First-principles data

We ran r²SCAN on Fe₂La₂Si₂N (space group C2/m) and found that its electrons per atom (filled shells, La 5d) is 2.1, its band centre from the Fermi level (filled shells, La 5d) is -2.68 eV, its electrons per atom (filled shells, La 4f) is 0.2, its band centre from the Fermi level (filled shells, La 4f) is -2.00 eV, its electrons per atom (filled shells, Fe 3d) is 6.7 and its band centre from the Fermi level (filled shells, Fe 3d) is -2.68 eV.
When the (101) face of BiCa₄SbO (space group I4mm) (CaO-terminated, with Ca beneath, from the bulk band edges) is calculated with HSE06, the surface ionization energy is 2.5 eV.
When Ir₂Zr₃Si₃ (space group Cmcm) is calculated with r²SCAN, the reflectance (450 nm) is 47 %, the reflectance (550 nm) is 46 %, the reflectance (633 nm) is 47 % and the reflectance (650 nm) is 47 %.
When NiCo5 (space group P2/m) is calculated with PET-OMat-S (machine-learned potential), the lowest optical phonon at the zone centre (negative if imaginary) is 122.1 cm⁻¹.
We ran r²SCAN on Sc4Mg3Ni (space group P4/mmm) and found that its resistivity times mean free path along worst axis is 23.9 ×10⁻¹⁶ Ω m².
We ran r²SCAN on AgNi2S3 (space group P-3m1) and found that its reflectance (450 nm) is 50 %, its reflectance (550 nm) is 46 %, its reflectance (633 nm) is 52 % and its reflectance (650 nm) is 52 %.
We ran r²SCAN on Li₆NdB₃O₉ (space group P2₁/c) and found that its elastic constant (C11) is 157 GPa, its elastic constant (C12) is 60.2 GPa, its elastic constant (C13) is 49.9 GPa, its elastic constant (C22) is 141 GPa, its elastic constant (C23) is 51.6 GPa and its elastic constant (C33) is 113 GPa.
When brannerite-type CdV2O6 (space group C2/m) is calculated with r²SCAN, the strongest infrared line is 476 cm-1, the strongest infrared line's intensity is 3720 km/mol, the total infrared intensity is 12453 km/mol and the highest polar longitudinal frequency is 969 cm-1.
When GaYF₆ (space group Fm3̄m) is calculated with r²SCAN, the distance to the next valence band is 0.00 eV.
We ran r²SCAN+U shifted to the HSE06 gap on CsGeVF6 (space group P1) and found that its refractive index at long wavelengths is 1.51, its electronic permittivity is 2.29, its refractive index at 589 nm is 1.53, its birefringence at long wavelengths is 0.045, its birefringence at 589 nm is 0.047 and its Abbe number is 54.
When Nb4AuSnC2 (space group P-6m2) is calculated with r²SCAN, the field gradient Vzz (Sn) is -30.0 ×10²¹ V/m² and the field gradient's asymmetry (Sn) is 0.00.
When PtNiMo₂ (space group Pmm2) is calculated with r²SCAN, the hydrostatic bulk modulus is 270 GPa.
When Ga₂IrNiCo₂Mn₂ (space group P4̄m2) is calculated with r²SCAN, the net moment is 1.2 μB per atom.
When neutral H at an interstitial site (Hᵢ) in Al₂Zn₁₃ (space group R3̄m) (30-atom supercell) is calculated with r²SCAN, the largest shift of a host atom is 0.044 Å.
When ordered RbIn₀.₅Ga₀.₅Br₃ (space group Fm3̄m) is calculated with r²SCAN+rVV10, the electrons per atom (filled shells, Rb 4p) is 6.0, the band centre from the valence band top (filled shells, Rb 4p) is -11.16 eV, the electrons per atom (filled shells, In 5s) is 1.0, the band centre from the valence band top (filled shells, In 5s) is -6.90 eV, the electrons per atom (filled shells, In 5p) is 1.5 and the electrons per atom (filled shells, Ga 4s) is 1.8.
When MgGeS₃O₁₂ (space group R3c) is calculated with r²SCAN, the electron mass (in the ab plane) is 0.52 m_e and the electron mass (along c) is 0.38 m_e.